Simulation summary

| compound | symmetry | system | method | remark | result |
|---|---|---|---|---|---|
| Zn2PdO4 | P4122 | - | DFT (r2SCAN) | - | root-mean-square displacement of zinc along the c axis at 298 K 0.078 Å; rms displacement of Zn perpendicular to c at 298 K 0.077 Å; root-mean-square displacement of palladium along the c axis at 298 K 0.054 Å; rms displacement of Pd perpendicular to c at 298 K 0.054 Å; root-mean-square displacement of oxygen along the c axis at 298 K 0.074 Å; rms displacement of O perpendicular to c at 298 K 0.073 Å |
| K3Pb2Cl8 | P-1 | - | r²SCAN+rVV10 | - | density of states effective mass for electrons 5.5 m_e; effective DOS Nc (T = 300 K) 3.2e+20 cm^-3; energy of the next same-spin conduction band above the lowest conduction band 3.42 eV; mh* 11 m_e; density of states effective mass of holes 6.6 m_e; VB effective density of states at 300 K 4.2e+20 cm^-3 |
| Li2Pt(IO3)6 | P3 | lithium-on-platinum antisite defect (Li_Pt) | r²SCAN with HSE06 band edges | further charges may be stable | zero-phonon line energy E_ZPL for capture of an electron by the defect with charge -2 2.03 eV; lattice relaxation energy for electron capture by the -2 charge state 1.35 eV; mean energy of the phonons coupled to electron capture by a center of charge -2 46 meV; Huang–Rhys factor (lower bound) for electron capture in the -2 charge state 29.4; classical electron capture barrier ΔEb (initial charge -2) 0.08 eV |
| LiTi3Cl8 | Cm | - | r²SCAN+U+rVV10 | - | formation energy relative to the convex hull 5 meV per atom; crystal density 2.72 g/cm^3 |
| CaLaIn4 | Imm2 | - | hybrid DFT (HSE06) | without LO-TO splitting | top zone-centre optical mode 164 cm⁻¹ |
| Ba4NiSbO8 | Cmmm | - | r²SCAN+U | - | magnitude of the Ni spin magnetic moment with spin-orbit coupling 1.22 μB |
| Sr2BiSbO6 | R-3 | - | hybrid DFT (HSE06) | - | absorption edge at α = 10 μm⁻¹ 4.118 eV; optical reflectivity at a wavelength of 589 nm 12.31 %; refractive index at a wavelength of 589 nm 2.081; k at 589 nm 0.000; refractive index at a wavelength of 193 nm 2.030; k at 193 nm 1.021 |
| Cu2WO4 | P-1 | copper self-interstitial (Cu_i) | hybrid DFT (HSE06) | - | (+/0) CTL above the VBM 1.59 eV; (+/0) CTL below the CBM 0.74 eV |